DFT results

Q: What does r2SCAN give for triclinic SnGeTeS$_{3}$ in P1?
A: The unit-cell volume is 178.7 Å³ and the number of formula units Z is 1.

Q: What does PBEsol give for monoclinic Ba$_{2}$Zn$_{2}$Al in C2/m?
A: The unit-cell volume is 286.0 Å³ and the number of formula units Z is 2.

Q: What does SevenNet-0 (machine-learned potential) give for L10 PdMn in P4/mmm (remark: not the ground state)?
A: The unit-cell volume is 30.57 Å³, the number of formula units Z is 1 and the volume per atom is 15.28 Å³.

Task: estimate the r2SCAN+rVV10 result for trigonal Mg$_{3}$Ga$_{4}$Se$_{9}$ in P$\bar{3}$m1.
Answer: unit-cell volume 376.0 Å³ and number of atoms in the cell 16

Task: estimate the r2SCAN result for cubic Au$_{3}$Sn$_{2}$Ge$_{3}$As$_{6}$ in I$\bar{4}$3m.
Answer: unit-cell volume 1265 Å³ and number of atoms in the cell 56

Task: estimate the MACE-MPA-0 (machine-learned potential) result for cubic CdZnIn$_{4}$O$_{8}$ in F$\bar{4}$3m.
Answer: unit-cell volume 776.1 Å³, number of formula units Z 4 and volume per atom 13.86 Å³

Q: What does LDA give for VFeCoNi in Pmmm?
A: The unit-cell volume is 41.41 Å³, the number of atoms in the cell is 4 and the volume per atom is 10.35 Å³.

Q: What does SCAN give for hexagonal Hf$_{2}$Zr$_{2}$Al$_{3}$ in P6/mmm?
A: The unit-cell volume is 134.2 Å³ and the number of formula units Z is 1.

Task: estimate the MACE-MPA-0 (machine-learned potential) result for rhombohedral PdNiF$_{6}$ in R$\bar{3}$.
Answer: unit-cell volume (hexagonal axes, Z = 3) 308.1 Å³

Q: What does r2SCAN give for rhombohedral YCuS$_{2}$ in R$\bar{3}$m?
A: The unit-cell volume (hexagonal axes) is 305.3 Å³ and the number of formula units Z is 3.

Q: What does PET-OMAD-S (machine-learned potential) give for In4AlGaP4Sb2 in Cm?
A: The unit-cell volume is 629.9 Å³ and the number of atoms in the cell is 24.

Q: What does LDA give for In3GaP4 in P-43m?
A: The unit-cell volume is 186.5 Å³, the number of formula units Z is 1 and the volume per atom is 23.31 Å³.